{"compound": "VMo2O6 (vanadium molybdenum oxide)", "space_group": "P42/mnm, No. 136", "method": "r2SCAN+U", "reflectance at 450 nm [%]": 16, "reflectance at 550 nm [%]": 12, "reflectance at 633 nm [%]": 15, "reflectance at 650 nm [%]": 17}